DFT-r2SCAN predicts that RbPmMo2O8 in No. 164 has a valence-band separation E_v1 − E_v2 of 0.00 eV.
DFT-r2SCAN predicts that K2ZrF6 in No. 15 has a valence-band separation E_v1 − E_v2 of 0.00 eV.
r2SCAN+rVV10 gives Rb3CeBi3S8 in No. 166 a valence-band separation E_v1 − E_v2 of 0.00 eV.
DFT-r2SCAN predicts that Tl2SrZnF6 in No. 12 has a valence-band separation E_v1 − E_v2 of 0.00 eV.
DFT-r2SCAN gives KCaLaH6 in P-6 a valence-band separation E_v1 − E_v2 of 0.18 eV.
r2SCAN+rVV10 predicts that Rb4OBrCl in No. 63 has a valence-band separation E_v1 − E_v2 of 0.00 eV.
r2SCAN+rVV10 gives C15H14Br2N2O3 in P-1 a valence-band separation E_v1 − E_v2 of 0.00 eV.
DFT-r2SCAN predicts that Li2PmSmSe4 in No. 10 has a valence-band separation E_v1 − E_v2 of 0.12 eV.
DFT-r2SCAN predicts that BaPr2Ti3O10 in No. 63 has a valence-band separation E_v1 − E_v2 of 0.02 eV.
r2SCAN+rVV10 predicts that RbPrSe2 in No. 166 has a valence-band separation E_v1 − E_v2 of 0.00 eV.
DFT-r2SCAN gives YZnPO in No. 166 a valence-band separation E_v1 − E_v2 of 0.00 eV.
DFT-r2SCAN gives RbSrBO3 in No. 194 a valence-band separation E_v1 − E_v2 of 0.00 eV.
r2SCAN+rVV10 gives Al2AsSe4 in P4/nnc a valence-band separation E_v1 − E_v2 of 0.00 eV.
DFT-r2SCAN gives CaAgBiF6 in No. 102 a valence-band separation E_v1 − E_v2 of 0.00 eV.
r2SCAN+rVV10 predicts that Tb2TeS2 in Immm has a valence-band separation E_v1 − E_v2 of 0.25 eV.
r2SCAN+rVV10 gives Rb2AgRhCl6 in No. 225 a valence-band separation E_v1 − E_v2 of 0.00 eV.